| crystal | symmetry | theory | result |
|---|---|---|---|
| LiLaI2 | R-3m, rhombohedral | r2SCAN+rVV10 | cell volume (hexagonal axes, Z = 3) 353.0 Å³; volume per atom 29.42 Å³ |
| SmBiAl2Mo2O12 | P21, monoclinic | r2SCAN+U | cell volume 411.1 Å³; number of atoms in the cell 36 |
| ZnBe2Te3 | Cc, monoclinic | r2SCAN+rVV10 | cell volume 580.1 Å³; number of atoms in the cell 24 |
| Cd2TiSnO6 | R3 | DFT (PBEsol) | cell volume (hexagonal axes) 370.9 Å³; number of formula units Z 3; volume per atom 12.36 Å³ |